At the r²SCAN level, hexagonal Ba3O2(O2) [P6_3/mmc] shows a magnetic moment of 0.00 μB/formula unit.